First-principles data

Tl4InI5 [Immm] was studied in r²SCAN+rVV10, where its unit cell volume equals 835.6 Å³, its number of formula units Z equals 2 and its volume per atom equals 41.78 Å³.
trigonal BeCd2SeTe2 [P3m1, #156] was studied in r²SCAN, where its volume of the conventional unit cell (6 atoms) equals 172.4 Å³ and its volume per atom equals 28.73 Å³.